DFT results

## La2YIn3Se6 (space group C2/m)
HSE06 results
cell volume (24 atoms): 739.6 Å³
volume per atom: 30.82 Å³

## Sc4ZrN (space group C2/c)
PBEsol results
cell volume: 464.8 Å³
number of formula units Z: 4
volume per atom: 19.37 Å³

## Sc2Zn2Ga (space group Cmmm)
r²SCAN results
cell volume (Z = 2): 176.8 Å³

## NbTa2C3 (space group C2/m)
r²SCAN results
cell volume (12 atoms): 133.9 Å³

## K4Tl8La4SeS11 (space group Pm)
r2SCAN+rVV10 results
cell volume (28 atoms): 867.4 Å³

## Ta3C2N (space group P63/mmc)
PBE results
cell volume: 133.4 Å³
number of atoms in the cell: 12

## 3C-SiC (space group F-43m)
vdW-DF-cx results
cell volume: 84.69 Å³
number of formula units Z: 4
volume per atom: 10.59 Å³

## TaZr4Zn3 (space group P4/mmm)
r²SCAN results
cell volume: 151.9 Å³
number of formula units Z: 1

## BaHfTe3 (space group Pnma)
PET-OMat-S (machine-learned potential) results
cell volume: 696.7 Å³
number of formula units Z: 4

## Nb7Au (space group P4/mmm)
optB88-vdW results
cell volume (8 atoms): 145.5 Å³
volume per atom: 18.19 Å³

## Pb6S2SeTe3 (space group C2/m)
PBEsol results
cell volume (24 atoms): 716.3 Å³

## Zr3SSe5 (space group P3m1)
r2SCAN+D3(BJ) results
cell volume: 225.6 Å³
number of atoms in the cell: 9
volume per atom: 25.07 Å³

## Ge5Si5C4 (space group R3m)
PBEsol results
cell volume (hexagonal axes): 626.9 Å³
number of atoms in the cell: 42

## CoNbF6 (space group Cmmm)
r2SCAN+U results
cell volume: 427.8 Å³
number of formula units Z: 4
volume per atom: 13.37 Å³

## MnV2O5 (space group Cmcm)
r2SCAN+U results
cell volume: 422.1 Å³
number of formula units Z: 4

## Nb3Pb (space group Cmcm)
PET-OMat-S (machine-learned potential) results
cell volume: 317.2 Å³
number of atoms in the cell: 16
volume per atom: 19.83 Å³

## Bi2TeSe2 (space group P3m1)
r2SCAN+rVV10 results
cell volume (20 atoms): 635.4 Å³

## Co5Pd4Ni (space group P3m1)
PBEsol results
cell volume: 122.9 Å³
number of atoms in the cell: 10

## In4GaSb5 (space group Imm2)
PBEsol results
cell volume: 667.4 Å³
number of formula units Z: 2

## Mo2Se5 (space group P1)
r2SCAN+rVV10 results
cell volume: 1393 Å³
number of atoms in the cell: 63

## CuAgZnGeS4 (space group I-4)
r²SCAN results
cell volume (Z = 2): 319.2 Å³

## LiTiCu4 (space group F-43m)
r²SCAN results
cell volume (Z = 4): 312.8 Å³

## CuNO3 (space group R-3c)
PBEsol results
cell volume (hexagonal axes, Z = 6): 293.0 Å³

## BaAs2O4 (space group R-3m)
r2SCAN+D4 results
cell volume (hexagonal axes): 353.9 Å³
number of atoms in the cell: 21

## C11H17NSe3 (space group P1)
r2SCAN+D3(BJ) results
cell volume: 329.9 Å³
number of atoms in the cell: 32
volume per atom: 10.31 Å³

## Ti13Nb3 (space group Amm2)
r²SCAN results
cell volume (32 atoms): 565.4 Å³

## Zn6SiO8 (space group P-42m)
HSE06 results
cell volume (Z = 1): 181.3 Å³

## Ga2AlN3 (space group P63mc)
MACE-MPA-0 (machine-learned potential) results
cell volume (12 atoms): 136.3 Å³
volume per atom: 11.36 Å³

## HfMo2SiC4 (space group P3m1)
TM results
cell volume (8 atoms): 100.8 Å³

## HfZrTi2Si4 (space group Pm)
PET-OMat-S (machine-learned potential) results
cell volume (8 atoms): 129.7 Å³

## Mg3ZnSe4 (space group C2/m)
MACE-MPA-0 (machine-learned potential) results
cell volume (16 atoms): 327.4 Å³

## Pt5Zn3 (space group R-3m)
PBEsol results
cell volume (hexagonal axes): 345.6 Å³
number of atoms in the cell: 24
volume per atom: 14.40 Å³